Simulation summary

* CaBr2 (Pnnm), cell parameters taken from CaCl2: PBE0@PBE calculated smallest direct gap 6.537 eV